Calculated properties

Q: What does DFT-r2SCAN give for LaS on N-terminated diamond(001)?
A: The interface energy is 1.84 J/m².

Q: What does DFT-r2SCAN give for LaSi on top of InAlP2(110)?
A: The interface energy is -0.67 J/m².